Calculated properties

r2SCAN+rVV10 predicts that Ru3Ti4W (P4/mmm) has a unit cell volume (8 atoms) of 117.3 Å³.
optB88-vdW predicts that Rh (Fm-3m) has a cell volume V (4 atoms) of 56.84 Å³.
SevenNet-l3i5 (machine-learned potential) predicts that Hf2GeO6 (Immm) has a unit cell volume of 188.2 Å³ and a number of atoms in the cell of 18.
DFT-PBEsol predicts that ordered Sn0.5Ge0.2Si0.3 (R3m) has a cell volume (hexagonal axes) of 828.0 Å³ and a number of atoms in the cell of 30.
r2SCAN+rVV10 predicts that ordered Ta0.5Nb2.5O12P2F (P21/c) has a conventional cell volume (72 atoms) of 1030 Å³.
DFT-PBE predicts that GeNa2O4Zn (Pc) has a unit cell volume (Z = 2) of 221.6 Å³.
PET-MAD-S 1.6+D3(BJ) (machine-learned potential) gives ordered Ga1.5Al0.5O3 (Cm) a volume of the unit cell (20 atoms) of 201.9 Å³.
r2SCAN+rVV10 predicts that NbP5Ti3 (P21/m) has a conventional cell volume (72 atoms) of 1133 Å³.